- hexagonal Nb2AlB6 (No. 191): r2SCAN r2SCAN square-wire resistivity ρ (w = 8 nm, T = 300 K) 25.8 μΩ·cm
- tetragonal ScZrZnGa3Al10 (No. 99): r2SCAN r2SCAN square-wire resistivity ρ (w = 8 nm, T = 300 K) 19.2 μΩ·cm